Calculated properties

- AlSrSiN3 [P21]: r²SCAN Raman shift Δν̃ of the most intense peak 281 cm^-1, integrated intensity of the strongest Raman line as a percentage of the total 17, differential Raman cross section per unit volume of the strongest line 26 ×10⁻⁹ per cm per sr, total Raman scattering efficiency S 160 ×10⁻⁹ per cm per sr, average high-frequency dielectric constant ε_∞ 4.56
- Sr3SiO5 [P4/ncc]: r²SCAN Raman shift Δν̃ of the most intense peak 845 cm^-1, integrated intensity of the strongest Raman line as a percentage of the total 28, differential Raman cross section per unit volume of the strongest line 33 ×10⁻⁹ per cm per sr, total Raman scattering efficiency S 120 ×10⁻⁹ per cm per sr, average high-frequency dielectric constant ε_∞ 3.21
- SrLa2F8 [Cm]: r²SCAN Raman shift Δν̃ of the most intense peak 296 cm^-1, integrated intensity of the strongest Raman line as a percentage of the total 17, differential Raman cross section per unit volume of the strongest line 12 ×10⁻⁹ per cm per sr, total Raman scattering efficiency S 68 ×10⁻⁹ per cm per sr, average high-frequency dielectric constant ε_∞ 2.45
- BiMgBa2Sb [Cmc21]: r²SCAN+rVV10 and r²SCAN Raman shift Δν̃ of the most intense peak 65 cm^-1, integrated intensity of the strongest Raman line as a percentage of the total 23, differential Raman cross section per unit volume of the strongest line 1300 ×10⁻⁹ per cm per sr, total Raman scattering efficiency S 5900 ×10⁻⁹ per cm per sr, average high-frequency dielectric constant ε_∞ 9.37
- La4O4S3 [Amm2]: r²SCAN Raman shift Δν̃ of the most intense peak 408 cm^-1, integrated intensity of the strongest Raman line as a percentage of the total 80, differential Raman cross section per unit volume of the strongest line 8600 ×10⁻⁹ per cm per sr, total Raman scattering efficiency S 11000 ×10⁻⁹ per cm per sr, average high-frequency dielectric constant ε_∞ 5.35
- Zn4Se3S [R3m]: r²SCAN Raman shift Δν̃ of the most intense peak 116 cm^-1, integrated intensity of the strongest Raman line as a percentage of the total 20, differential Raman cross section per unit volume of the strongest line 13 ×10⁻⁹ per cm per sr, total Raman scattering efficiency S 67 ×10⁻⁹ per cm per sr, average high-frequency dielectric constant ε_∞ 6.16
- CdAl4P4Se [R3m]: r²SCAN Raman shift Δν̃ of the most intense peak 429 cm^-1, integrated intensity of the strongest Raman line as a percentage of the total 24, differential Raman cross section per unit volume of the strongest line 110 ×10⁻⁹ per cm per sr, total Raman scattering efficiency S 460 ×10⁻⁹ per cm per sr, average high-frequency dielectric constant ε_∞ 7.21
- shimazakiite-4O (Ca2B2O5): r²SCAN Raman shift Δν̃ of the most intense peak 824 cm^-1, integrated intensity of the strongest Raman line as a percentage of the total 17, differential Raman cross section per unit volume of the strongest line 13 ×10⁻⁹ per cm per sr, total Raman scattering efficiency S 75 ×10⁻⁹ per cm per sr, average high-frequency dielectric constant ε_∞ 2.77
- AlCuAu2 [Fm-3m]: r²SCAN Raman shift Δν̃ of the most intense peak 96 cm^-1
- Cu2La [P6/mmm]: r²SCAN Raman shift Δν̃ of the most intense peak 183 cm^-1
- Zn3MgS4 [P-43m]: r²SCAN Raman shift Δν̃ of the most intense peak 108 cm^-1, integrated intensity of the strongest Raman line as a percentage of the total 55, differential Raman cross section per unit volume of the strongest line 28 ×10⁻⁹ per cm per sr, total Raman scattering efficiency S 51 ×10⁻⁹ per cm per sr, average high-frequency dielectric constant ε_∞ 4.97
- As2O5 [P212121]: r²SCAN Raman shift Δν̃ of the most intense peak 558 cm^-1, integrated intensity of the strongest Raman line as a percentage of the total 25, differential Raman cross section per unit volume of the strongest line 170 ×10⁻⁹ per cm per sr, total Raman scattering efficiency S 670 ×10⁻⁹ per cm per sr, average high-frequency dielectric constant ε_∞ 3.38
- gamma-Ca2SiO4 [Pnma]: r²SCAN Raman shift Δν̃ of the most intense peak 811 cm^-1, integrated intensity of the strongest Raman line as a percentage of the total 34, differential Raman cross section per unit volume of the strongest line 27 ×10⁻⁹ per cm per sr, total Raman scattering efficiency S 80 ×10⁻⁹ per cm per sr, average high-frequency dielectric constant ε_∞ 2.82
- Al2MgSiN4 [I-42m]: r²SCAN Raman shift Δν̃ of the most intense peak 679 cm^-1, integrated intensity of the strongest Raman line as a percentage of the total 20, average high-frequency dielectric constant ε_∞ 4.22
- K2NiF4-type Ca2GeO4 [I4/mmm]: r²SCAN Raman shift Δν̃ of the most intense peak 626 cm^-1, integrated intensity of the strongest Raman line as a percentage of the total 76, differential Raman cross section per unit volume of the strongest line 66 ×10⁻⁹ per cm per sr, total Raman scattering efficiency S 87 ×10⁻⁹ per cm per sr, average high-frequency dielectric constant ε_∞ 3.68
- GaCuSeS [I212121]: r²SCAN Raman shift Δν̃ of the most intense peak 227 cm^-1, integrated intensity of the strongest Raman line as a percentage of the total 37, differential Raman cross section per unit volume of the strongest line 5700 ×10⁻⁹ per cm per sr, total Raman scattering efficiency S 16000 ×10⁻⁹ per cm per sr, average high-frequency dielectric constant ε_∞ 8.35
- PbZrO4 [I41/a]: r²SCAN Raman shift Δν̃ of the most intense peak 653 cm^-1, integrated intensity of the strongest Raman line as a percentage of the total 55, differential Raman cross section per unit volume of the strongest line 4000 ×10⁻⁹ per cm per sr, total Raman scattering efficiency S 7300 ×10⁻⁹ per cm per sr, average high-frequency dielectric constant ε_∞ 6.04
- Sn7Ti3O20 [Cmmm]: r²SCAN Raman shift Δν̃ of the most intense peak 432 cm^-1, integrated intensity of the strongest Raman line as a percentage of the total 21, differential Raman cross section per unit volume of the strongest line 100 ×10⁻⁹ per cm per sr, total Raman scattering efficiency S 480 ×10⁻⁹ per cm per sr, average high-frequency dielectric constant ε_∞ 4.79
- B-Nb2O5 [C2/c]: r²SCAN Raman shift Δν̃ of the most intense peak 743 cm^-1, integrated intensity of the strongest Raman line as a percentage of the total 29, differential Raman cross section per unit volume of the strongest line 1900 ×10⁻⁹ per cm per sr, total Raman scattering efficiency S 6600 ×10⁻⁹ per cm per sr, average high-frequency dielectric constant ε_∞ 5.65
- Cu2SrO2 [I41/amd]: r²SCAN Raman shift Δν̃ of the most intense peak 534 cm^-1, integrated intensity of the strongest Raman line as a percentage of the total 65, differential Raman cross section per unit volume of the strongest line 110 ×10⁻⁹ per cm per sr, total Raman scattering efficiency S 170 ×10⁻⁹ per cm per sr, average high-frequency dielectric constant ε_∞ 5.56
- WTi3 [Fm-3m]: r²SCAN Raman shift Δν̃ of the most intense peak 216 cm^-1
- ScBiSe3 [R3m]: r²SCAN+rVV10 and r²SCAN Raman shift Δν̃ of the most intense peak 88 cm^-1, integrated intensity of the strongest Raman line as a percentage of the total 43, differential Raman cross section per unit volume of the strongest line 13000 ×10⁻⁹ per cm per sr, total Raman scattering efficiency S 29000 ×10⁻⁹ per cm per sr, average high-frequency dielectric constant ε_∞ 10.49
- half-Heusler CoTiAs [F-43m]: r²SCAN Raman shift Δν̃ of the most intense peak 289 cm^-1, integrated intensity of the strongest Raman line as a percentage of the total 91, differential Raman cross section per unit volume of the strongest line 6900 ×10⁻⁹ per cm per sr, total Raman scattering efficiency S 7600 ×10⁻⁹ per cm per sr, average high-frequency dielectric constant ε_∞ 17.65
- BaAsSe2 [C2]: r²SCAN+rVV10 and r²SCAN Raman shift Δν̃ of the most intense peak 228 cm^-1, integrated intensity of the strongest Raman line as a percentage of the total 23, differential Raman cross section per unit volume of the strongest line 14000 ×10⁻⁹ per cm per sr, total Raman scattering efficiency S 59000 ×10⁻⁹ per cm per sr, average high-frequency dielectric constant ε_∞ 7.03
- GaInZn3O6 [R3m]: r²SCAN Raman shift Δν̃ of the most intense peak 638 cm^-1, integrated intensity of the strongest Raman line as a percentage of the total 29, differential Raman cross section per unit volume of the strongest line 46 ×10⁻⁹ per cm per sr, total Raman scattering efficiency S 160 ×10⁻⁹ per cm per sr, average high-frequency dielectric constant ε_∞ 4.12
- Ba2AlSbSe5 [Cmc21]: r²SCAN+rVV10 and r²SCAN Raman shift Δν̃ of the most intense peak 197 cm^-1, integrated intensity of the strongest Raman line as a percentage of the total 33, differential Raman cross section per unit volume of the strongest line 2300 ×10⁻⁹ per cm per sr, total Raman scattering efficiency S 6900 ×10⁻⁹ per cm per sr, average high-frequency dielectric constant ε_∞ 7.06
- Cs2Sr2(CO3)3 [I213]: r²SCAN Raman shift Δν̃ of the most intense peak 1084 cm^-1, integrated intensity of the strongest Raman line as a percentage of the total 26, differential Raman cross section per unit volume of the strongest line 34 ×10⁻⁹ per cm per sr, total Raman scattering efficiency S 130 ×10⁻⁹ per cm per sr, average high-frequency dielectric constant ε_∞ 2.64
- GaHo3O6 [Cmc21]: r²SCAN Raman shift Δν̃ of the most intense peak 652 cm^-1, average high-frequency dielectric constant ε_∞ 3.86
- Bi2Se2S [R3m]: r²SCAN+rVV10 and r²SCAN Raman shift Δν̃ of the most intense peak 242 cm^-1, integrated intensity of the strongest Raman line as a percentage of the total 26, differential Raman cross section per unit volume of the strongest line 23000 ×10⁻⁹ per cm per sr, total Raman scattering efficiency S 89000 ×10⁻⁹ per cm per sr, average high-frequency dielectric constant ε_∞ 14.22
- BaLa2In2O7 [P42/mnm]: r²SCAN Raman shift Δν̃ of the most intense peak 63 cm^-1, integrated intensity of the strongest Raman line as a percentage of the total 17, differential Raman cross section per unit volume of the strongest line 83 ×10⁻⁹ per cm per sr, total Raman scattering efficiency S 480 ×10⁻⁹ per cm per sr, average high-frequency dielectric constant ε_∞ 4.33
- wurtzite BeO: r²SCAN Raman shift Δν̃ of the most intense peak 695 cm^-1, integrated intensity of the strongest Raman line as a percentage of the total 42, differential Raman cross section per unit volume of the strongest line 5.6 ×10⁻⁹ per cm per sr, total Raman scattering efficiency S 13 ×10⁻⁹ per cm per sr, average high-frequency dielectric constant ε_∞ 2.95 [measured: electronic permittivity = 3 (alpha, 300 K, approximate)]
- Ba5Si2N6 [P212121]: r²SCAN Raman shift Δν̃ of the most intense peak 788 cm^-1, integrated intensity of the strongest Raman line as a percentage of the total 9, differential Raman cross section per unit volume of the strongest line 220 ×10⁻⁹ per cm per sr, total Raman scattering efficiency S 2400 ×10⁻⁹ per cm per sr, average high-frequency dielectric constant ε_∞ 5.96